{"formula": "Ba₂MgPd₄As₃", "sg": "P-4m2, #115", "xc": "r²SCAN", "cell volume (Z = 1) [Å³]": 212.2, "volume per atom [Å³]": 21.22}